Calculated properties

Crystal	Symmetry	Theory	Result
monoclinic YAg₂ScS₄	P2/m, no. 10	r2SCAN with spin–orbit coupling	spin splitting of the valence band 0.00 meV; spin-splitting parameter α of the valence band 0.00 eV Å; spin-splitting energy ΔE (CB) 0.00 meV; spin-splitting coefficient α for conduction electrons 0.00 eV Å
tetragonal In₂GaF₅	I4mm, no. 107	r2SCAN with spin–orbit coupling	spin splitting of the valence band 1 meV; spin-splitting energy ΔE (CB) 0.00 meV; spin-splitting coefficient α for conduction electrons 0.06 eV Å
orthorhombic ordered CaTe₀.₈S₀.₂	Immm, no. 71	r2SCAN with spin–orbit coupling	spin splitting of the valence band 0.00 meV; spin-splitting parameter α of the valence band 0.00 eV Å; spin-splitting energy ΔE (CB) 0.00 meV; spin-splitting coefficient α for conduction electrons 0.00 eV Å
monoclinic PdS₂	C2/m, no. 12	r2SCAN with spin–orbit coupling	spin splitting of the valence band 0.00 meV; spin-splitting parameter α of the valence band 0.00 eV Å; spin-splitting energy ΔE (CB) 0.00 meV; spin-splitting coefficient α for conduction electrons 0.00 eV Å